Crystal  Symmetry  Case  Functional  Median phonon mean free path for heat conduction [nm]  Median heat-carrier speed [km s⁻¹]  Median heat-carrier lifetime [ps]
rhombohedral YZnAsO  R-3m  at 600 K  r2SCAN  20  2.8  6.6
BaCaMgBi2  Cmc21  at 600 K  r2SCAN+rVV10  14  1.6  8.6
hexagonal SrAl2O4  P63  at 300 K  r2SCAN  2.0  2.1  1.4
rhombohedral ZnPdO3  R-3  at 300 K  r2SCAN  64  3.2  16
CuSeO4  P21/m  at 600 K  r2SCAN  4.7  2.5  1.8
monoclinic K3Ca2RuO6  C2/m  at 600 K  r2SCAN  13  3.3  3.6
monoclinic Na3SbO4  P2/c  at 300 K  r2SCAN  18  3.4  5.0
orthorhombic K3P11  Pbcn  at 300 K  r2SCAN+rVV10  18  1.6  10
orthorhombic V2O3F  Amm2  at 300 K  r2SCAN+U  25  4.1  5.7
orthorhombic Si2Te  Cmcm  at 300 K  r2SCAN+rVV10  35  2.4  14
Y2WO6  P2/c  at 600 K  r2SCAN  18  3.1  4.9
orthorhombic BaZnS2  Pnma  at 300 K  r2SCAN+rVV10  5.4  1.9  3.3